We ran DFT-PBE on CGeSi2 (space group #160) and found that its cell volume V (hexagonal axes, 24 atoms) is 372.1 Å³.
We ran DFT-PBEsol on AlCo4Ir (space group #216) and found that its cell volume V (Z = 4) is 279.7 Å³ and its volume per atom is 11.66 Å³.
We ran LAK on rock-salt HfN (space group Fm-3m) and found that its cell volume V (8 atoms) is 94.11 Å³.
We ran EAM (force field) on Fe4Pt (space group R-3m) and found that its cell volume V (hexagonal axes, Z = 3) is 173.0 Å³.